Compound & Space group & System & Functional & Remark & Result \\
\hline
Rb2MgFeH6 & P-3m1 & at 300 K & DFT (r2SCAN) & - & median free path ℓ of the phonons that carry heat 23 nm; median group speed of heat-conducting phonon modes 5.5 km/s; median phonon lifetime (heat-carrying modes) 3.7 ps \\
hexagonal Hf5GaSn3 & P63/mcm & - & DFT (r2SCAN) & - & frequency-pressure slope of the highest phonon mode 2.3 cm-1/GPa; Grüneisen parameter γ_i of the highest-wavenumber mode 1.25; minimum mode Grüneisen parameter γ_min (ω ≥ 50 cm-1) 1.0; modulus of volume elasticity 124 GPa \\
trigonal Cd2CoBr6 & P-31m & - & r2SCAN+U+rVV10 & - & maximum spin moment within an atomic sphere 2.68 Bohr magnetons \\
tetragonal SrMg3TiN4 & I41/a & Al replacing Mg, on the 16f position with (x, y, z) = (0.02, 0.41, 0.06) & DD-RSH-CAM & - & (+/0) thermodynamic transition level above the valence band edge 3.63 eV; donor ionization energy (+/0) 0.44 eV; acceptor ionization energy (0/-) 3.84 eV; (0/-) thermodynamic transition level below the conduction band edge 0.23 eV \\
orthorhombic W3NbS6Te2 & Imm2 & - & MACE-MPA-0 (machine-learned potential) & doubtful: it includes the strain energy of another functional's geometry & ΔH_f -0.65 eV per atom \\
zinc-blende InP & F-43m & pair made of a vacant In site and C replacing P & hybrid DFT (HSE06) & C_P–v_In(+1) can rearrange into a lower defect; C_P–v_In can rearrange into a lower defect & metastable (2+/+) thermodynamic transition level above the valence band edge 0.07 eV; metastable (2+/+) thermodynamic transition level below the conduction band edge 1.28 eV \\
tetragonal MgHf2Co3 & P4/mmm & - & r2SCAN + SOC & - & MAE per unit volume 3.48 MJ/m³; magnetocrystalline anisotropy energy 0.67 meV per magnetic atom \\
pyrite-type CuS2 & - & - & DFT (r2SCAN) & - & mean Bader basin volume V_Bader of Cu 11.0 Å³; mean Bader basin volume V_Bader of S 18.7 Å³ \\
orthorhombic Pd3PtSn & Pnma & - & DFT (r2SCAN) & - & d_NN(Pd–Pd) 2.78 Å; minimum palladium–tin bond distance d_min 2.78 Å; minimum palladium–platinum bond distance d_min 2.79 Å \\
CaMg2Ga10 & Fmmm & - & DFT (r2SCAN) & - & EFG V_zz (Ca) 1.46 ×10²¹ V/m²; Ca-site field-gradient asymmetry parameter 0.49; Ca quadrupolar coupling magnitude 1.44 MHz; maximum calcium nuclear quadrupole resonance (NQR) frequency 0.301 MHz; EFG V_zz (Mg) 0.25 ×10²¹ V/m²; Mg-site field-gradient asymmetry parameter 0.52 \\
monoclinic KAgO2 & C2/c & (001) plane strained biaxially by +1% & DFT (r2SCAN) & - & lowest ω_opt(Γ) (< 0 if imaginary) 96.50 1/cm; average electronic part of the relative permittivity 3.724; n_avg (long-wavelength limit, mean over directions) 1.930 \\
Ba4Bi2Te & I-42d & temperature: 600, bands: hse06, carriers: electrons, doping: 19 & phonons at Γ and the response to a field (r2SCAN+rVV10) & - & static dielectric constant used in AMSET 18.7; effective polar-mode energy E_po 14 meV \\
CsTiBr3 & C2/m & - & hybrid DFT (HSE06) & - & calculated lowest direct bandgap 2.43 eV \\
orthorhombic KBa2PaO5 & Immm & - & DFT (r2SCAN) & - & 5f-projected electron count per Pa site in the occupied bands 1.6; normalized first moment of the occupied Pa 5f projected density of states about the VBM -1.50 eV; 2p-projected electron count per O site in the occupied bands 5.0; normalized first moment of the occupied O 2p projected density of states about the VBM -1.61 eV \\
a-As45In15Se40 & - & - & r2SCAN+rVV10 & a learned potential made the glass & mass per unit volume 4.967 g/cm^3; Young's modulus (Y) 23.639 GPa; average coordination number Z 3.063; bond length averaged over all bonds 2.567 Å; energy of formation ΔE_f -0.167 eV per atom \\
cubic FeI3 & Fd-3m & - & r2SCAN+U+rVV10, by a search for non-collinear orders & - & net magnetisation with non-collinear spins allowed 0.00 μB per formula unit \\
tetragonal Sc3SiC & P4/mbm & - & DFT (r2SCAN) & - & ΔH_f -0.78 eV per atom \\
tetragonal NaAlS2 & I-42d & - & PET-OMat-S (machine-learned potential) & - & lowest ω_opt(Γ) (< 0 if imaginary) 92.04 1/cm \\
ScMnCl5 & C2/c & spins up-down-up-down & BEEF-vdW & - & largest single-site spin moment (m_max) 4.413 Bohr magnetons; energy difference ΔE with respect to the FM-initialised solution -2.376 meV per Mn atom \\
monoclinic PaTl2Po3 & C2/m & - & r2SCAN+rVV10 & - & net magnetization 0.052 T \\
ScInCl4 & Pbcn & - & r2SCAN+rVV10 & - & convex hull distance ΔE_hull 28 meV/atom; atomization energy per atom 4.00 eV per atom; crystal density 2.71 g/cm^3 \\
rhombohedral PbTaNbV2O11 & R3m & - & WC & doubtful: it includes the strain energy of another functional's geometry & ΔH_f -2.60 eV per atom \\
orthorhombic Mg6Ir5Zn & Cmmm & - & DFT (r2SCAN) & - & L* value 84; a* coordinate in CIELAB color space 0.00; color parameter b* 5; chroma C* 5 \\
tetragonal Sr3P2 & I-42d & - & hybrid DFT (HSE06) & - & calculated E_g (with SOC) 0.60 eV \\
triclinic B8P4Br6 & P-1 & - & hybrid DFT (HSE06) & - & calculated lowest direct bandgap 4.33 eV; calculated E_g (with SOC) 4.17 eV \\
monoclinic K3BS3 & P21/c & - & r2SCAN+rVV10 & - & elastic constant C11 33.0 GPa; elastic constant C12 19.6 GPa; elastic constant C13 11.3 GPa; elastic constant C22 45.6 GPa; elastic constant C23 13.2 GPa; elastic constant C33 35.3 GPa \\
orthorhombic Yb2CdSb2 & Cmc21 & - & r2SCAN + SOC & The undoped crystal's own electrons and holes change the coefficient by 10 μV/K or more up to 10²¹ per cm³ at 300 K, up to 10²¹ at 600 K and up to 10²¹ at 900 K, and the second set's often at heavier doping and lower temperature too. Those values, of which some even have their sign reversed, hang on the overlap, and on giving electrons and holes the same relaxation time. r2SCAN can close a real gap. HSE06 gives these bands no gap; The holes are so heavy that they may hop rather than move in bands, which the calculation assumes & undoped conductivity σ divided by scattering time τ at 300 K 19 ×10¹⁸ per Ω m s; undoped conductivity σ divided by scattering time τ at 600 K 37 ×10¹⁸ per Ω m s; undoped conductivity σ divided by scattering time τ at 900 K 53 ×10¹⁸ per Ω m s \\
rhombohedral Sc2SbS & R-3m & - & Ziman's formula (on r2SCAN's electron-phonon coupling, with PBEsol's spin-orbit correction) & - & phonon-limited TCR at 300 K (r2SCAN, including any SOC correction) 0.371 % per K \\
orthorhombic Ti3BO & Cmcm & - & DFT (r2SCAN) & - & L* value 75; a* coordinate in CIELAB color space 1; color parameter b* 0.00; chroma C* 1 \\
orthorhombic TmB12C2 & Imma & (101)-oriented surface & DFT (r2SCAN) & - & γ_surf 2.07 J/m² \\
orthorhombic Ni5RhGe2 & Pbam & - & DFT (r2SCAN) & - & free-carrier plasma frequency 2.25 eV; root-mean-square Fermi velocity 1.98 ×10⁵ m/s; ρ_0 × λ 22.2 ×10⁻¹⁶ Ω m²; minimum plasma energy ħω_p 2.21 eV; largest intraband plasma frequency 2.30 eV; product of resistivity and electron mean free path along the most favourable axis 21.3 ×10⁻¹⁶ Ω m² \\
ullmannite-type IrSbSe & - & vacant Se site & r2SCAN with HSE06 band edges & further charges may be stable & no. of unpaired e⁻ (charge +2) 0.00; no. of unpaired e⁻ (charge +1) 1; no. of unpaired e⁻ (charge 0) 0.00; no. of unpaired e⁻ (charge -1) 1 \\